First-principles data

r²SCAN run on BaCuGe (P2₁3) finished: permittivity at 633 nm (ε1) = 7.3, permittivity at 633 nm (ε2) = 16
r²SCAN run on Ge₂IrMg₂ (P4/mbm) finished: permittivity at 633 nm (ε1) = 11, permittivity at 633 nm (ε2) = 14
r²SCAN run on Ga₇In₂Sn (Cmmm) finished: permittivity at 633 nm (ε1) = -38, permittivity at 633 nm (ε2) = 29
r²SCAN run on AcMgPtZn₂ (Imm2) finished: permittivity at 633 nm (ε1) = -12, permittivity at 633 nm (ε2) = 10
r²SCAN run on Ni5GaB (P4/mmm) finished: permittivity at 633 nm (ε1) = -7.4, permittivity at 633 nm (ε2) = 27
r2SCAN+rVV10 run on AgAuTe (C2/m) finished: permittivity at 633 nm (ε1) = 14, permittivity at 633 nm (ε2) = 12
r2SCAN+rVV10 run on NdTe2 (P4/nmm) finished: permittivity at 633 nm (ε1) = 5.5, permittivity at 633 nm (ε2) = 3.9
r²SCAN run on Pt₉Ta₂Zn (P4/mmm) finished: permittivity at 633 nm (ε1) = 16, permittivity at 633 nm (ε2) = 33
r²SCAN run on La₃Si₂Zn₂ (C2/m) finished: permittivity at 633 nm (ε1) = 3.4, permittivity at 633 nm (ε2) = 20
r²SCAN run on Cu₂NiSn (P4/mmm) finished: permittivity at 633 nm (ε1) = -5.6, permittivity at 633 nm (ε2) = 14
r²SCAN run on B₄LaOs₄ (P4₂/n) finished: permittivity at 633 nm (ε1) = 17, permittivity at 633 nm (ε2) = 17
r²SCAN run on As₂CaNi₂ (I4/mmm) finished: permittivity at 633 nm (ε1) = 1.8, permittivity at 633 nm (ε2) = 15
r²SCAN run on CrFe₂V₆ (P-3m1) finished: permittivity at 633 nm (ε1) = -1.3, permittivity at 633 nm (ε2) = 29
r²SCAN run on SrPdP2 (Cmcm) finished: permittivity at 633 nm (ε1) = -4.0, permittivity at 633 nm (ε2) = 7.3
r²SCAN run on Ni₂ScSn (P6₃/mmc) finished: permittivity at 633 nm (ε1) = 0.81, permittivity at 633 nm (ε2) = 14
r²SCAN run on BaCrS₂ (P4/nmm) finished: permittivity at 633 nm (ε1) = 5.0, permittivity at 633 nm (ε2) = 1.4
r²SCAN run on FeMn₃ (Pmmm) finished: permittivity at 633 nm (ε1) = 1.7, permittivity at 633 nm (ε2) = 23
r²SCAN run on ScRhCuSn (F-43m) finished: permittivity at 633 nm (ε1) = -2.9, permittivity at 633 nm (ε2) = 15
r2SCAN+rVV10 run on Ba₂NSbSr (P4/mmm) finished: permittivity at 633 nm (ε1) = 9.6, permittivity at 633 nm (ε2) = 5.0
r²SCAN run on InPd₄SnZn₂ (P4/mmm) finished: permittivity at 633 nm (ε1) = -6.6, permittivity at 633 nm (ε2) = 3.1
r2SCAN+rVV10 run on RbAcAu2Sb2 (P-3m1) finished: permittivity at 633 nm (ε1) = 1.8, permittivity at 633 nm (ε2) = 14
r²SCAN run on Nb2RhTe4 (C2/m) finished: permittivity at 633 nm (ε1) = 8.8, permittivity at 633 nm (ε2) = 15
r²SCAN run on AgSnTh (P6₃/mmc) finished: permittivity at 633 nm (ε1) = 3.2, permittivity at 633 nm (ε2) = 22
r²SCAN run on SrCaNi4Ge2 (P-6m2) finished: permittivity at 633 nm (ε1) = -1.7, permittivity at 633 nm (ε2) = 9.8
r²SCAN run on La8Al2Si (C2/m) finished: permittivity at 633 nm (ε1) = -7.1, permittivity at 633 nm (ε2) = 25
r²SCAN run on Ca₂Ga₄InIr₃ (P-4m2) finished: permittivity at 633 nm (ε1) = -8.1, permittivity at 633 nm (ε2) = 16
r²SCAN run on Hf3Zr3TiN8 (R-3m) finished: permittivity at 633 nm (ε1) = -4.0, permittivity at 633 nm (ε2) = 1.9
r²SCAN run on BPdV (Cmcm) finished: permittivity at 633 nm (ε1) = -3.5, permittivity at 633 nm (ε2) = 29
r²SCAN run on Ba3Sn4Ge2 (C2/m) finished: permittivity at 633 nm (ε1) = 13, permittivity at 633 nm (ε2) = 18
r²SCAN run on Ba₃Ga₂Zn₉ (Immm) finished: permittivity at 633 nm (ε1) = -6.8, permittivity at 633 nm (ε2) = 17
r²SCAN run on Au₂SnSr₂ (C2/c) finished: permittivity at 633 nm (ε1) = -6.2, permittivity at 633 nm (ε2) = 13
r²SCAN run on AsC₂STi₄ (P-6m2) finished: permittivity at 633 nm (ε1) = 1.4, permittivity at 633 nm (ε2) = 20